DFT results

When ordered Rb₀.₅K₀.₅I [#166] is calculated with r2SCAN+rVV10, the field gradient Vzz (Rb) is -0.58 ×10²¹ V/m², the field gradient's asymmetry (Rb) is 0.00, the quadrupole coupling size (Rb) is 1.88 MHz, the highest NQR line (Rb) is 0.939 MHz, the field gradient Vzz (K) is 0.194 ×10²¹ V/m² and the field gradient's asymmetry (K) is 0.00.
When AlAu₄Ag₂Y [#166] is calculated with r²SCAN, the field gradient Vzz (Y) is 0.75 ×10²¹ V/m², the field gradient's asymmetry (Y) is 0.00, the field gradient Vzz (Ag) is 0.74 ×10²¹ V/m², the field gradient's asymmetry (Ag) is 0.00, the field gradient Vzz (Al) is -1.60 ×10²¹ V/m² and the field gradient's asymmetry (Al) is 0.00.
When PuZnKTe₃ [#63] is calculated with r2SCAN+rVV10, the field gradient Vzz (K) is -0.33 ×10²¹ V/m², the field gradient's asymmetry (K) is 0.16, the quadrupole coupling size (K) is 0.480 MHz, the highest NQR line (K) is 0.241 MHz, the field gradient Vzz (Zn) is -3.03 ×10²¹ V/m² and the field gradient's asymmetry (Zn) is 0.53.
When YMg4Cu [Pmma] is calculated with r²SCAN, the field gradient Vzz (Y) is 4.24 ×10²¹ V/m², the field gradient's asymmetry (Y) is 0.45, the field gradient Vzz (Cu) is 0.76 ×10²¹ V/m², the field gradient's asymmetry (Cu) is 0.52, the quadrupole coupling size (Cu) is 4.04 MHz and the highest NQR line (Cu) is 2.11 MHz.
When ZrTlS₂Cl [#11] is calculated with r2SCAN+rVV10, the field gradient Vzz (Tl) is -3.49 ×10²¹ V/m², the field gradient's asymmetry (Tl) is 0.91, the field gradient Vzz (Zr) is 1.05 ×10²¹ V/m², the field gradient's asymmetry (Zr) is 0.54, the quadrupole coupling size (Zr) is 4.47 MHz and the highest NQR line (Zr) is 1.27 MHz.
When Ag₃Pd₂Y₃ [#189] is calculated with r²SCAN, the field gradient Vzz (Ag) is 9.36 ×10²¹ V/m² and the field gradient's asymmetry (Ag) is 0.27.
When Hf2RhZn [P4/mmm] is calculated with r²SCAN, the field gradient Vzz (Zn) is 1.76 ×10²¹ V/m², the field gradient's asymmetry (Zn) is 0.00, the quadrupole coupling size (Zn) is 5.18 MHz and the highest NQR line (Zn) is 1.55 MHz.
When RhCa₂Ge₂ [#127] is calculated with r²SCAN, the field gradient Vzz (Ge) is 5.43 ×10²¹ V/m², the field gradient's asymmetry (Ge) is 0.23, the quadrupole coupling size (Ge) is 25.7 MHz and the highest NQR line (Ge) is 4.27 MHz.
We ran r²SCAN on TaSbO4 [Pnna] and found that its field gradient Vzz (Ta) is 27.6 ×10²¹ V/m², its field gradient's asymmetry (Ta) is 0.26, its quadrupole coupling size (Ta) is 2119 MHz, its highest NQR line (Ta) is 451 MHz, its field gradient Vzz (Sb) is -33.7 ×10²¹ V/m² and its field gradient's asymmetry (Sb) is 0.36.
We ran r²SCAN on Ga₂CuPdTi₂ [#187] and found that its field gradient Vzz (Ti) is -5.73 ×10²¹ V/m², its field gradient's asymmetry (Ti) is 0.00, its quadrupole coupling size (Ti) is 34.2 MHz, its highest NQR line (Ti) is 7.33 MHz, its field gradient Vzz (Pd) is 7.58 ×10²¹ V/m² and its field gradient's asymmetry (Pd) is 0.00.
We ran r²SCAN on GaZn₂AuBa [#44] and found that its field gradient Vzz (Ba) is -2.37 ×10²¹ V/m², its field gradient's asymmetry (Ba) is 0.56, its quadrupole coupling size (Ba) is 13.5 MHz, its highest NQR line (Ba) is 7.12 MHz, its field gradient Vzz (Ga) is -2.54 ×10²¹ V/m² and its field gradient's asymmetry (Ga) is 0.04.
When Pt₃Rh₃Co₂ [#47] is calculated with r²SCAN, the field gradient Vzz (Co) is 4.61 ×10²¹ V/m², the quadrupole coupling size (Co) is 46.8 MHz and the highest NQR line (Co) is 9.99 MHz.
When Fe6GaGe [P4/mmm] is calculated with r²SCAN, the field gradient Vzz (Ga) is 0.07 ×10²¹ V/m², the field gradient's asymmetry (Ga) is 0.00, the quadrupole coupling size (Ga) is 0.281 MHz, the highest NQR line (Ga) is 0.140 MHz, the field gradient Vzz (Ge) is 0.12 ×10²¹ V/m² and the field gradient's asymmetry (Ge) is 0.00.
When FeMn₃P₂ [#26] is calculated with r²SCAN, the field gradient Vzz (Fe) is -3.46 ×10²¹ V/m² and the field gradient's asymmetry (Fe) is 0.15.
We ran r²SCAN on NbHf₂Mg₃N₆ [#12] and found that its field gradient Vzz (Hf) is 2.19 ×10²¹ V/m², its field gradient's asymmetry (Hf) is 0.61, its quadrupole coupling size (Hf) is 179 MHz, its highest NQR line (Hf) is 36.8 MHz, its field gradient Vzz (Nb) is 2.91 ×10²¹ V/m² and its field gradient's asymmetry (Nb) is 0.27.
When AlHg₂SbCl₄ [#60] is calculated with r2SCAN+rVV10, the field gradient Vzz (Al) is -0.60 ×10²¹ V/m², the field gradient's asymmetry (Al) is 0.41, the quadrupole coupling size (Al) is 2.12 MHz, the highest NQR line (Al) is 0.616 MHz, the field gradient Vzz (Sb) is 3.30 ×10²¹ V/m² and the field gradient's asymmetry (Sb) is 0.66.